Simulation summary

C40 niobium disilicide [No. 180] by PBE -> net spin moment 0.00 μ_B/atom